r2SCAN+D4 gives dichlorine tetroxide (P2₁/m) a cell volume V of 199.3 Å³, a number of formula units Z of 2 and a volume per atom of 16.61 Å³.

r²SCAN predicts that CuInGe₂P₄ (I4̄2m) has a unit cell volume (Z = 2) of 330.2 Å³.

r²SCAN predicts that CaLaReO₆ (Aea2) has a unit cell volume (Z = 4) of 554.8 Å³ and a volume per atom of 15.41 Å³.

GGA-PBEsol gives AGSe (Pmn2₁) a unit cell volume of 197.1 Å³, a number of formula units Z of 2 and a volume per atom of 24.63 Å³.